Calculated properties

| crystal | space group | theory | remark | ΔE_mix vs. Fm-3m CaS and Fm-3m CaO [meV per atom] |
|---|---|---|---|---|
| cubic Ca4S3O | Pm-3m | LDA | doubtful: it includes the strain energy of another functional's geometry | 191.6 |